compound & symmetry & system & theory & remark & result \\
\hline
VFe3 & I4/mmm & - & DFT (PBEsol) & doubtful & net spin moment 1.34 μ_B/atom \\
BeAs$_{2}$ & C2/c, #15 & - & r2SCAN meta-GGA & - & volume 18.9 Å³ per atom \\
hexagonal titanium diboride & - & point defect La$_\text{Ti}$, 1-in-8 replacement & PBEsol+DMFT & - & largest long-lived d-shell local moment in the paramagnetic state 0.045 μB; largest instantaneous d-shell magnetic moment 1.549 μB \\
tellurohauchecornite (BiNi$_{9}$TeS$_{8}$) & - & - & r2SCAN meta-GGA & - & logarithmic volume derivative of the magnetic moment 13.0; bulk modulus of elasticity 94.0 GPa \\
MgZrO3 & R3c & - & DFT (PBEsol) & doubtful & m$_{h}$* (harmonic average over directions) 3.148 m_0 \\
Mo$_{79}$W$_{21}$ metallic glass & - & - & r2SCAN meta-GGA & a learned potential made the glass; some cells are partly ordered; this method failed its lab check & κ$_{tot}$ at 100 K 2.96 W/(m K); κ$_{tot}$ at 150 K 4.25 W/(m K); κ$_{tot}$ at 200 K 5.50 W/(m K); κ$_{tot}$ at 250 K 6.72 W/(m K); κ$_{tot}$ at 400 K 10.4 W/(m K); κ$_{tot}$ at 500 K 12.8 W/(m K) \\
Ba2SrWO6 & Fm-3m & - & r2SCAN meta-GGA & - & electric field gradient V$_{zz}$ at Ba 0.00 ×10²¹ V/m²; electric field gradient V$_{zz}$ at Sr 0.00 ×10²¹ V/m²; electric field gradient V$_{zz}$ at W 0.00 ×10²¹ V/m²; electric field gradient V$_{zz}$ at O -1.11 ×10²¹ V/m²; O-site field-gradient asymmetry parameter 0.00; unsigned quadrupole coupling constant (QCC) of O 0.685 MHz \\
CsPuSiS$_{4}$ & P-1, #2 & - & r2SCAN+rVV10 & - & ΔE$_{hull}$ 0.0 meV per atom; cohesive energy E$_{c}$ 4.66 eV atom⁻¹; mass density 4.67 g/cm^3; formation energy E$_{f}$ calculated with spin–orbit coupling (SOC) -1.564 eV atom⁻¹ \\
Sc$_{5}$Co$_{4}$Rh & P4/mmm, #123 & - & r2SCAN meta-GGA & - & volume-specific absorption cross-section σ$_{abs}$/V of a small sphere in H₂O (400–700 nm) 14 μm²/μm³; volume-specific absorption cross-section σ$_{abs}$/V of a small sphere in H₂O (700–1350 nm) 5.9 μm²/μm³ \\
magnesium iodate & P2$_{1}$, #4 & - & r2SCAN meta-GGA & - & mean Bader charge on magnesium atoms 1.78 e; mean Bader charge on iodine atoms 2.74 e; mean Bader charge on oxygen atoms -1.21 e \\
Sb4TeSe3Cl4 & P3m1 & -1.6% biaxial strain in the (0001) plane & r2SCAN+D3(BJ) & - & m$_{h}$* (harmonic average over directions) 1.026 m_0; total energy per atom referenced to zero strain 2.341 meV per atom; mean in-plane normal stress in the tension-positive convention -0.833 GPa \\
MnCoPd$_{3}$Ni$_{3}$ & P4mm, #99 & point defect Li$_\text{Ni}$ (next to 2 Co, 2 Mn, 6 Ni and 2 Pd), 1-in-12 replacement & r2SCAN meta-GGA & doubtful & substitution energy E$_{sub}$ -0.02 eV \\